Computed values

BO₄P (Cc) by r²SCAN => conventional cell volume (24 atoms) 258.7 Å³, volume per atom 10.78 Å³